First-principles data

| Crystal | Space group | Method | Remark | Result |
|---|---|---|---|---|
| Ti4NiCu | P4/mmm | EAM (force field) | doubtful: it relaxed to a cell whose proportions differ from the given one's by over 8% | cell volume (Z = 1) 93.18 Å³ |
| CdHg2Zn2Te5 | R3m | DFT-r2SCAN | - | cell volume (hexagonal axes, 30 atoms) 977.7 Å³ |
| ZrIBr | Cm | r²SCAN+D3(BJ) | - | cell volume 357.2 Å³; number of formula units Z 4 |
| URh2Ge2 | P4/nmm | DFT-r2SCAN | - | cell volume 178.3 Å³; number of atoms in the cell 10 |
| AsF5 | I4/m | PBE+D3 | doubtful: it relaxed to a cell whose proportions differ from the given one's by over 8% | cell volume (12 atoms) 148.1 Å³ |
| ZrFeGa | P-62m | DFT-r2SCAN | - | cell volume 138.1 Å³; number of formula units Z 3; volume per atom 15.34 Å³ |
| WVC2 | P-3m1 | DFT-PBEsol | - | cell volume 39.09 Å³; number of atoms in the cell 4 |
| AgPdGa | P-6m2 | PET-OMat-S (machine-learned potential) | - | cell volume 49.32 Å³; number of atoms in the cell 3 |
| Ba2YNbO6 | Fm-3m | PET-OMAD-S (machine-learned potential) | - | cell volume (40 atoms) 596.2 Å³ |
| K7Gd4Cu4Mo8O40 | P1 | DFT-r2SCAN | - | cell volume 985.3 Å³; number of atoms in the cell 63 |
| MAX-phase Hf2AlC | - | DFT-r2SCAN | - | cell volume 132.3 Å³; number of formula units Z 2 |
| montroydite (HgO) | Pnma | rev-vdW-DF2 | - | cell volume (8 atoms) 133.3 Å³ |